DFT results

Ge2 Pt4 Sr3 (C2/m) by DFT (r2SCAN) => shortest distance between two atoms 2.447 Å